{"formula": "cubic NaReO₃", "sg": "Pm3̄m", "xc": "PBEsol", "ρ [g/cm³]": 7.56, "energy relative to the most stable decomposition products [meV atom⁻¹]": -27, "total DOS at the Fermi energy [per eV per atom]": 0.30}
{"formula": "tetragonal B₇N₄P₃", "sg": "I4̄m2", "xc": "SCAN+rVV10", "hole effective mass (harmonic mean over directions) [m_e]": 0.351}
{"formula": "marcasite-type RuAs₂", "case": "conduction electrons", "xc": "r2SCAN with spin–orbit coupling", "remark": "The undoped crystal's own electrons and holes change the coefficient by 10 μV/K or more up to 10¹⁸ per cm³ at 600 K and up to 10¹⁹ at 900 K, and the second set's often at heavier doping and lower temperature too. Those values hang on the gap, and on giving electrons and holes the same relaxation time. r2SCAN usually makes a gap too narrow. HSE06 gives these bands a gap of 0.97 eV", "(S²σ/τ)_max at T = 300 K [×10¹⁰ W/(m K² s)]": 9.5, "(S²σ/τ)_max at T = 600 K [×10¹⁰ W/(m K² s)]": 33, "(S²σ/τ)_max at T = 900 K [×10¹⁰ W/(m K² s)]": 70}
{"formula": "monoclinic Pb₂OClI", "sg": "C2/m", "xc": "HSE06", "theoretical largest Eg near the Fermi energy [eV]": 2.767, "theoretical E_gap (HOMO-LUMO) [eV]": 2.767}
{"formula": "Sr3GeO5", "sg": "P4/ncc", "case": "interstitial Ge, in the growth that favours it most", "xc": "r2SCAN with HSE06 band edges", "remark": "further charges may be stable", "formation energy E_f of the defect with charge +4 for a Fermi level at the top of the valence band [eV]": -3.63, "formation energy E_f of the defect with charge +1 for a Fermi level at the top of the valence band [eV]": 1.96, "formation energy E_f of the defect with charge 0 for a Fermi level at the top of the valence band [eV]": 4.64, "formation energy E_f of the defect with charge -1 for a Fermi level at the top of the valence band [eV]": 8.57}
{"formula": "amorphous ZrO₂-Al₂O₃-Nb₂O₅ (molar ratio 72.6:20.4:7)", "xc": "r2SCAN+rVV10", "remark": "a learned potential made the glass", "cv (harmonic, 100 K) [J/g·K]": 0.182, "cv (harmonic, 150 K) [J/g·K]": 0.297, "cv (harmonic, 200 K) [J/g·K]": 0.390, "cv (harmonic, 250 K) [J/g·K]": 0.462, "cv (harmonic, 300 K) [J/g·K]": 0.515, "cv (harmonic, 400 K) [J/g·K]": 0.585}
{"formula": "tetragonal Ca₂Au₃Zn₄In", "sg": "P4̄m2", "xc": "r2SCAN", "volume-normalized absorption cross section of a small nanosphere in water (400–700 nm) [μm²/μm³]": 25, "volume-normalized absorption cross section of a small nanosphere in water (700–1350 nm) [μm²/μm³]": 3.4}
{"formula": "monoclinic Sr₃Al₂As₄", "sg": "C2/c", "xc": "r2SCAN", "formation enthalpy [eV atom⁻¹]": -1.18}
{"formula": "CaBiSbO6", "sg": "P-31c", "xc": "r2SCAN shifted to the HSE06 gap", "long-wavelength limit of the optical refractive index n∞": 1.94, "optical dielectric constant": 3.75, "n(589 nm)": 1.99, "Δn(λ → ∞)": 0.101, "birefringence (λ = 589 nm)": 0.107, "Abbe number Vd": 23}
{"formula": "hexagonal GdHPo", "sg": "P6̄m2", "xc": "r2SCAN", "formation enthalpy [eV atom⁻¹]": -1.11}
{"formula": "tetragonal Ta₂FeCo₉", "sg": "P4/mmm", "xc": "r2SCAN", "mean atomic volume [Å³ per atom]": 11.7}
{"formula": "monoclinic Cs₂ZrCl₄Br₂", "sg": "C2/m", "case": "(001)-oriented surface, thickness t = 12.2 Å", "xc": "HSEsol", "theoretical energy band gap [eV]": 4.50}
{"formula": "monoclinic Cs₂Ba₂US₆", "sg": "C2/m", "xc": "r2SCAN+rVV10", "electron effective mass mn* (density of states) [m_e]": 29, "effective density of states at the conduction band edge at 300 K [per cm³]": 4e+21, "spacing of the two lowest CBs [eV]": 0.32, "hole eff. mass [m_e]": 2.1, "hole DOS effective mass [m_e]": 4.1, "hole effective density of states (Nv) at 300 K [per cm³]": 2.1e+20}
{"formula": "Ga2Al2As3Sb", "sg": "C2", "case": "-3% biaxial strain in the (001) plane, other dimensions held", "xc": "mBEEF", "remark": "doubtful: the cell isn't fully relaxed", "theoretical minimum direct band gap [eV]": 1.401}
{"formula": "amorphous Se₃₈Ge₃₆Sb₂₆", "xc": "r2SCAN with HSE06's shift", "remark": "a learned potential made the glass", "n at 1550 nm": 4.232}
{"formula": "Cu2ScO4", "sg": "I41/a", "xc": "r2SCAN", "phonon cut-off frequency ν_max [cm-1]": 682, "highest zone-center longitudinal optical phonon frequency [cm-1]": 681, "phonon band center [cm-1]": 368, "first-moment Debye temperature [K]": 706, "largest gap in the phonon spectrum [cm-1]": 0, "zero-point vibrational energy [meV atom⁻¹]": 68.4}